Task: estimate the PBEsol+DMFT result for monoclinic MoCrP4 (No. 8).
Answer: linear specific heat coefficient γ 4.650 mJ/(mol K²)

Task: estimate the PBEsol+DMFT result for HfRh2As2 (P-3m1).
Answer: linear specific heat coefficient γ 5.280 mJ/(mol K²)

Task: estimate the PBEsol+DMFT result for monoclinic CoVS3 (No. 11).
Answer: linear specific heat coefficient γ 8.080 mJ/(mol K²)

Task: estimate the PBEsol+DMFT result for cubic Zn3CuS4 (No. 215) (uniaxial ε_[111] = +3%, ε⊥ = 0).
Answer: linear specific heat coefficient γ 8.248 mJ/(mol K²)

Q: What does PBEsol+DMFT give for the (110) tetragonal IrNiO4 surface (No. 109) (slab thickness = 4.4 Å)?
A: The linear specific heat coefficient γ is 20.088 mJ/(mol K²).

Q: What does PBEsol+DMFT give for the (0001) rhombohedral Ti4Ir2Co surface (No. 166) (slab thickness = 13.8 Å)?
A: The linear specific heat coefficient γ is 25.956 mJ/(mol K²).

Q: What does PBEsol+DMFT give for orthorhombic Y2Ni2Ga (No. 71)?
A: The linear specific heat coefficient γ is 8.290 mJ/(mol K²).

Task: estimate the PBEsol+DMFT result for C54 TiGe2 (Fddd) (-1% uniaxial strain along [001]).
Answer: linear specific heat coefficient γ 2.697 mJ/(mol K²)